Computed values

formula	symmetry	method	result
Nd2MoC2	P4_2/mnm	r²SCAN	energy above hull 0.0 meV/atom; states at Fermi level 0.42 per eV per atom; unenhanced Sommerfeld coefficient 4.95 mJ/(mol K²); density 7.70 g/cm³
Ni9Ga2S2	I-4m2	r²SCAN	energy above hull 5 meV/atom; cohesive energy 4.45 eV/atom; states at Fermi level 0.61 per eV per atom; unenhanced Sommerfeld coefficient 18.6 mJ/(mol K²); density 7.81 g/cm³
SrLaSi2	Cmcm	r²SCAN	energy above hull 0.0 meV/atom; cohesive energy 4.45 eV/atom; states at Fermi level 0.28 per eV per atom; unenhanced Sommerfeld coefficient 2.68 mJ/(mol K²); density 4.29 g/cm³
BaPt2B	Ima2	r²SCAN	energy above hull 0.0 meV/atom; cohesive energy 5.64 eV/atom; states at Fermi level 0.45 per eV per atom; unenhanced Sommerfeld coefficient 4.28 mJ/(mol K²); density 10.64 g/cm³; formation energy with spin-orbit coupling -0.718 eV/atom
PdPt	Pmmn	r²SCAN	energy above hull 15 meV/atom; cohesive energy 4.92 eV/atom; states at Fermi level 1.34 per eV per atom; unenhanced Sommerfeld coefficient 6.32 mJ/(mol K²); density 16.55 g/cm³; formation energy with spin-orbit coupling -0.030 eV/atom
In4SbAs3	P-43m	r2SCAN+rVV10	energy above hull 18 meV/atom; cohesive energy 3.12 eV/atom; states at Fermi level 0.002 per eV per atom; unenhanced Sommerfeld coefficient 0.032 mJ/(mol K²); density 5.63 g/cm³; formation energy with spin-orbit coupling -0.304 eV/atom
Mn3CoNi12	P4/mmm	r²SCAN	energy above hull 2 meV/atom; cohesive energy 4.54 eV/atom; states at Fermi level 0.63 per eV per atom; unenhanced Sommerfeld coefficient 23.7 mJ/(mol K²); density 8.72 g/cm³
Ti8SnBi2	C2/m	r²SCAN	energy above hull 47 meV/atom; cohesive energy 4.33 eV/atom; states at Fermi level 0.56 per eV per atom; unenhanced Sommerfeld coefficient 14.5 mJ/(mol K²); density 7.33 g/cm³; formation energy with spin-orbit coupling -0.193 eV/atom